First-principles data

When UHg3Se2Cl6 (C2/m, no. 12) is calculated with r²SCAN+rVV10, the effective density of states at the valence band edge at room temperature is 7e+20 cm⁻³, the energy offset ΔE to the next same-spin valence band is 0.07 eV and the energy separation between the spin-up and spin-down valence-band maxima is 1.47 eV.
When substitutional magnesium on the gallium site in Ga2SiS (I-42d, no. 122) is calculated with r²SCAN with HSE06 band edges, the zero-phonon line for electron capture in charge state 0 is 1.35 eV, the lattice reorganization energy λ (e⁻ capture, initial q = 0) is 0.25 eV, the mean phonon energy of the q → q − 1 electron-capture transition with q = 0 is 34 meV, the lower bound on the Huang–Rhys factor S for electron capture in charge state 0 is 7.3, the classical barrier for electron capture by multiphonon emission at a center of charge 0 is 1.23 eV and the PL peak position for radiative electron capture by the 0 charge state is 1.10 eV.
When a substitutional iridium dopant in diamond (carbon) is calculated with hybrid DFT (HSE06), the ZPL energy for hole capture by the 0 charge state is 3.19 eV, the reorganisation energy λ for hole capture by a centre of charge 0 is 0.31 eV, the ⟨ħω⟩ (h⁺ capture, initial q = 0) is 94 meV, the lower limit of the Huang-Rhys parameter for hole capture at q = 0 is 3.3, the classical hole capture barrier from the configuration coordinate diagram (initial charge 0) is 6.65 eV and the emission peak energy for radiative hole capture in charge state 0 is 2.88 eV.
When SnRbTe2 (I4/mcm, no. 140) is calculated with DFT (r2SCAN), the shear modulus of elasticity is 10 GPa and the Young's modulus E is 24 GPa.